DFT results

compound & space group & theory & result \\
\hline
Ca$_2$Pd$_3$Ga$_4$Si & P$\bar{4}$m2 & DFT (r2SCAN) & volume of the conventional unit cell 185.9 Å³; number of atoms in the cell 10 \\
ordered Sr$_{0.75}$Ca$_{1.25}$As & C2 & SOGGA & volume of the conventional unit cell (24 atoms) 678.9 Å³ \\
Fe3CoAs2 & P4mm & DFT (r2SCAN) & volume of the conventional unit cell 82.68 Å³; number of formula units Z 1 \\
Rb$_2$PdSe$_6$ & P$\bar{4}$ & r2SCAN+rVV10 & volume of the conventional unit cell (Z = 2) 543.2 Å³ \\